Calculated properties

formula & space group & case & theory & result \\
\hline
RbNH2SO3 & Pbca & - & r²SCAN & crystal density 2.88 g cm⁻³; decomposition energy ΔE$_d$ (compound minus competing phases) 64 meV per atom; cohesive energy of the solid 3.95 eV per atom \\
LuYSeF4 & R3m & - & r²SCAN & crystal density 7.11 g cm⁻³; decomposition energy ΔE$_d$ (compound minus competing phases) 51 meV per atom; cohesive energy of the solid 5.92 eV per atom \\
Ti$_5$Tc$_2$Zn & P4/mmm & wavelength: 633, thickness: 10 & r²SCAN & chroma in the L*a*b* color space 3; integrated solar absorptance A$_{sol}$ of an optically flat surface 44 %; T$_{vis}$ (10 nm film) 18 %; hyperbolic bandwidth 0.00 eV \\
HfOSe & P2$_1$3 & - & HSE06 & calculated minimum direct band gap 4.18 eV \\